First-principles data

With DFT-r2SCAN, we obtain for LaYCo₄ (space group Pmmm, #47) a net magnetic moment of 0.00 μB per formula unit.